{"formula": "ordered Ge0.3125Si0.6875", "sg": "Cm", "xc": "r2SCAN with HSE06 band edges", "p-type doping limit above the VBM [eV]": -1.53, "n-type pinning energy below the conduction band minimum [eV]": -0.93}
{"formula": "Rh3Cu2Sb", "sg": "P-3m1", "xc": "r2SCAN meta-GGA", "reflectance at 450 nm [%]": 50, "reflectance at 550 nm [%]": 53, "reflectance at 633 nm [%]": 55, "reflectance at 650 nm [%]": 56}
{"formula": "NbLi5O5", "sg": "C2/c", "case": "free holes", "xc": "r2SCAN + SOC", "largest ratio of power factor to scattering time at room temperature [×10¹⁰ W/(m K² s)]": 23, "largest ratio of power factor to scattering time at 600 K [×10¹⁰ W/(m K² s)]": 34, "largest ratio of power factor to scattering time at 900 K [×10¹⁰ W/(m K² s)]": 36}
{"formula": "Ag5Pd5Ba2", "sg": "Pmmm", "xc": "r2SCAN meta-GGA", "Ba 5d partial density of states at the Fermi level per eV per Ba atom": 0.15, "Pd 4d partial density of states at the Fermi level per eV per Pd atom": 0.15, "Ag 4d partial density of states at the Fermi level per eV per Ag atom": 0.025}
{"formula": "NaLiNiPO4F", "sg": "P21/c", "case": "at 600 K", "xc": "r2SCAN+U", "median phonon mean free path for heat conduction [nm]": 6.4, "median v_g (heat carriers) [km/s]": 3.3, "κ-weighted median phonon relaxation time [ps]": 1.8}
{"formula": "NiCoNbSi2", "sg": "I-4m2", "xc": "WC", "remark": "doubtful: it includes the strain energy of another functional's geometry", "formation energy from the elements [eV per atom]": -0.60}
{"formula": "Ta2Ti2Pb4O13", "sg": "Imm2", "xc": "r2SCAN meta-GGA", "electron density-of-states effective mass [m_0]": 0.37, "300 K effective density of conduction-band states N_C [per cm³]": 5.6e+18, "energy separation to the next conduction band [eV]": 1.41, "hole effective mass m_h* [m_0]": 2.0, "hole density-of-states effective mass [m_0]": 8.6, "effective density of states at the valence band edge at room temperature [per cm³]": 6.3e+20}
{"formula": "NiAl(110) on a Rb2Se(110) substrate", "xc": "r2SCAN+rVV10", "minimum interfacial distance [Å]": 2.51, "dipole-induced potential shift at the interface [eV]": 2.44}